Simulation summary

We ran r2SCAN on Ir₃CuAl₄ [P4/mmm, #123] and found that its E_f is -0.8 eV/atom.